CsP$_{4}$N$_{7}$ in Pnma | DFT-r2SCAN | maximum phonon frequency: 1373 cm-1 | frequency of the highest longitudinal optical (LO) mode at the Γ point: 1373 cm-1 | phonon band centre: 584 cm-1 | θ$_{D}$ (from mean phonon frequency): 1120 K | largest phonon band gap: 184 cm-1 | vibrational zero-point energy: 108.6 meV per atom
chalcopyrite AgInSe2 in I-42d | r2SCAN+rVV10 | maximum phonon frequency: 228 cm-1 | frequency of the highest longitudinal optical (LO) mode at the Γ point: 228 cm-1 | phonon band centre: 123 cm-1 | θ$_{D}$ (from mean phonon frequency): 236 K | largest phonon band gap: 15 cm-1 | vibrational zero-point energy: 22.8 meV per atom [observed: Debye temperature 138 K (chalcopyrite, single crystal)]